We ran DFT (PBEsol) on Pb2Zn2BiSbF2 in P4mm, #99 and found that its lowest q = 0 optical phonon frequency ν_opt (minus sign if imaginary) is 30.60 cm⁻¹. We ran hybrid DFT (HSE06) on W2SiC in Imm2, #44 and found that its lowest q = 0 optical phonon frequency ν_opt (minus sign if imaginary) is 156.0 cm⁻¹. We ran DFT (PBEsol) on rock-salt indium(III) arsenide (-4.5% [110] uniaxial strain, lateral dimensions fixed) and found that its lowest q = 0 optical phonon frequency ν_opt (minus sign if imaginary) is 111.3 cm⁻¹. We ran DFT (PBEsol) on K2NiF4-type Rb2MgF4 (ε_[100] = +3%, uniaxial) and found that its lowest q = 0 optical phonon frequency ν_opt (minus sign if imaginary) is 77.60 cm⁻¹. When Rb2CaCl2I2 in I4/mmm, #139 (-1% equibiaxial strain in (001)) is calculated with DFT (PBEsol), the lowest q = 0 optical phonon frequency ν_opt (minus sign if imaginary) is 30.92 cm⁻¹, the relative permittivity ε_r (electronic contribution, averaged over directions) is 3.066, the isotropically averaged refractive index n(λ → ∞) is 1.751 and the optical anisotropy Δn (n_e − n_o) is 0.038. When Mo2WRu3Ni6 in C2/m is calculated with DFT (r2SCAN), the lowest q = 0 optical phonon frequency ν_opt (minus sign if imaginary) is 85.96 cm⁻¹. When Ga3PSb2 in I-4m2, #119 (0.5 GPa) is calculated with DFT (PBEsol), the lowest q = 0 optical phonon frequency ν_opt (minus sign if imaginary) is 46.81 cm⁻¹, the mean κ_lat (T = 300 K) is 16.49 W m⁻¹ K⁻¹, the basal-plane (⊥ c) lattice thermal conductivity at T = 300 K is 17.85 W m⁻¹ K⁻¹ and the κ_l,avg (300 K, no isotope scattering) is 16.84 W m⁻¹ K⁻¹. When Fe7Co2Al3 in Cm, #8 is calculated with PET-OMat-S (machine-learned potential), the lowest q = 0 optical phonon frequency ν_opt (minus sign if imaginary) is 75.52 cm⁻¹. We ran DFT (PBEsol) on Ge4S2SeTe in R3m, #160 and found that its lowest q = 0 optical phonon frequency ν_opt (minus sign if imaginary) is -98.64 cm⁻¹. When CoGeSTe in Cm, #8 is calculated with DFT (r2SCAN), the lowest q = 0 optical phonon frequency ν_opt (minus sign if imaginary) is -80.72 cm⁻¹. We ran DFT (PBEsol) on NbV2CN2 in Amm2, #38 and found that its lowest q = 0 optical phonon frequency ν_opt (minus sign if imaginary) is 188.9 cm⁻¹, its EPC constant λ is 0.338 and its electron mean free path at 300 K is 4.340 nm. We ran DFT (PBEsol) on Ta3PdAu2Zn6 in Cmmm, #65 and found that its lowest q = 0 optical phonon frequency ν_opt (minus sign if imaginary) is 48.28 cm⁻¹.